Simulation summary

At the PET-OMat-S (machine-learned potential) level, Al3FeRh2 (P4/mmm) ([100]–[001] shear strain: +5.4%) shows an E_strain of 13.57 meV per atom and a τ_shear of 6.235 GPa.
According to MACE-MPA-0 (machine-learned potential), Hf2S (P63/mmc) (+1.5% biaxial strain in the (0001) plane) has an E_strain of 8.870 meV per atom and a mean in-plane normal stress in the tension-positive convention of 4.659 GPa.